Calculated properties

TaCu2Zn3 in P4/mmm by DFT (r2SCAN) -> unit cell volume (6 atoms) 81.12 Å³, volume per atom 13.52 Å³
CGeNb2 MAX phase by DFT-PBEsol -> volume of the unit cell 112.5 Å³, number of atoms in the cell 8